Simulation summary

[r2SCAN] NiSbAs (space group P21/c, no. 14): mean Ni-site bond distance (CN = 7) = 2.621 angstrom